Calculated properties

compound & method & remark & result \\
\hline
amorphous Si65B21Mg14 oxide & r²SCAN & a learned potential made the glass & low-frequency dielectric constant 4.490 \\
melt-quenched amorphous Si-La-Sr-O-N (cation ratio Si:La:Sr = 54:40:6, N/(N+O) = 0.1) & r²SCAN & a learned potential made the glass & low-frequency dielectric constant 12.8 \\
melt-quenched amorphous As–Te–Se (35 at.% As, 60 at.% Te and 5 at.% Se) & r²SCAN & a learned potential made the glass & low-frequency dielectric constant 26.320 \\
melt-quenched amorphous (Zr$_{0.81}$Hf$_{0.19}$)O$_2$ & r²SCAN & a learned potential made the glass & low-frequency dielectric constant 23.116 \\
melt-quenched amorphous GeO (atomic ratio Ge:O = 33.3:66.7) & r²SCAN & a learned potential made the glass & static relative permittivity 5.36; electronic dielectric constant ε$_∞$ 2.60 \\
melt-quenched amorphous AlZrO$_x$ (Al:Zr = 72:28) & r²SCAN & a learned potential made the glass & low-frequency dielectric constant 12.4 \\
amorphous Ge61Si39 oxide & r²SCAN & a learned potential made the glass & low-frequency dielectric constant 4.895 \\
melt-quenched amorphous Si-Al-La-O-N (cation ratio Si:Al:La = 51:34:15, N/(N+O) = 0.39) & r²SCAN & a learned potential made the glass & low-frequency dielectric constant 10.761 \\
amorphous Al59Ba19Sr15Ca7 oxynitride with 29% N & r²SCAN & a learned potential made the glass & low-frequency dielectric constant 12.320 \\
melt-quenched amorphous SiYBO$_x$ (Si:Y:B = 55:40:5) & r²SCAN & a learned potential made the glass & low-frequency dielectric constant 9.04 \\
melt-quenched amorphous SiSe (atomic ratio Si:Se = 40:60) & r²SCAN & a learned potential made the glass & low-frequency dielectric constant 6.628 \\
melt-quenched amorphous Si–C–O–H (51 at.% Si, 25 at.% C, 5 at.% O and 19 at.% H, mass density 1.943 g cm⁻³) & r²SCAN & a learned potential made the glass & low-frequency dielectric constant 9.444 \\